Ag2MgSnTe4 (space group I-4), electrons
functional: HSE06 + SOC
largest ratio of power factor to scattering time at 300 K with a thermopower of at least 100 μV/K in magnitude: 4.9 ×10¹⁰ W/(m K² s)

Ag3SbTe4 (100) (space group C2/m), Ag2Te2 termination above AgSbTe2
functional: r2SCAN+rVV10
work function φ: 5.0 eV

InLa4O3 (space group P63/mmc)
functional: r2SCAN
atomic volume: 21 Å³/atom

Fe2O5Sr3 (space group Immm)
functional: r2SCAN+U and HSE06
low-frequency dielectric constant: 14

Zr(PO4)F (space group C2/c), Ta on Zr's site
functional: r2SCAN with HSE06 band edges
zero-phonon line for hole capture in charge state 0: 4.57 eV
Franck–Condon relaxation energy on hole trapping by the 0 charge state: 1.21 eV
average phonon energy for hole capture in charge state 0: 104 meV
lower bound on the HR factor for hole capture at charge 0: 11.6
classical barrier for nonradiative hole capture in charge state 0: 2.33 eV
photoluminescence peak energy for radiative recombination of a valence-band hole with the defect in charge state 0: 3.36 eV

BaMnP2S8 (space group P-3)
functional: r2SCAN
remark: may be too low, without LO-TO splitting
ω_max: 593 cm^-1

Ca5Ge2Si (space group I4/mcm)
functional: r2SCAN
DOS at E_F: 0.21 per eV per atom

CLiTi2 (space group R3m)
functional: PET-OMat-S (machine-learned potential)
lowest ω_opt(Γ) (< 0 if imaginary): 113.3 cm^-1

PdTi5Zn6 (space group Immm)
functional: r2SCAN
number of 3d electrons per titanium atom in filled states: 3.2
E_F-referenced center of mass of the occupied Ti 3d partial DOS: -1.42 eV
number of 4d electrons per palladium atom in filled states: 9.4
E_F-referenced center of mass of the occupied Pd 4d partial DOS: -3.40 eV
number of 3d electrons per zinc atom in filled states: 9.9
E_F-referenced center of mass of the occupied Zn 3d partial DOS: -7.30 eV

NiY2Zn (space group Fm-3m)
functional: HSE06
average DOS within approximately ±0.2 eV of the Fermi level: 0.479 states/eV per atom
avg. Fermi velocity v_F: 5.360 10⁵ m/s

B8GdTh (space group Cmmm)
functional: r2SCAN
Gd 5d contribution to N(E_F) in states per eV per Gd atom: 0.25
Gd 4f contribution to N(E_F) in states per eV per Gd atom: 0.065
Th 6d contribution to N(E_F) in states per eV per Th atom: 0.23
Th 5f contribution to N(E_F) in states per eV per Th atom: 0.30
B 2p contribution to N(E_F) in states per eV per B atom: 0.085

LaHfAlZrOxNy glass (La:Hf:Al:Zr = 29:26:24:21, O:N = 94:6)
functional: r2SCAN+rVV10
remark: a learned potential made the glass
harmonic specific heat at 100 K: 0.153 kJ/(kg K)
harmonic specific heat at 150 K: 0.229 kJ/(kg K)
harmonic specific heat at 200 K: 0.288 kJ/(kg K)
harmonic specific heat at 250 K: 0.333 kJ/(kg K)
harmonic specific heat at 300 K: 0.365 kJ/(kg K)
harmonic specific heat at 400 K: 0.406 kJ/(kg K)

Cu5Mn2O2(PO4)4 (space group C2)
functional: r2SCAN+U
ΔH_f: -1.9 eV atom⁻¹

CaCuP2O7 (space group P-1)
functional: r2SCAN
shear elastic modulus: 42.5 GPa
Young's modulus of elasticity: 110 GPa
lateral contraction ratio ν: 0.29
calculated density: 3.59 g/cm^3
inverse volume compressibility: 76.5 GPa
Ranganathan–Ostoja-Starzewski anisotropy index: 1.3

AuNpO6Rb2 (space group I4/mmm)
functional: r2SCAN
atomic volume: 17 Å³/atom

CuCr4S8 (space group F-43m)
functional: HSE06
calculated energy band gap: 0.0 eV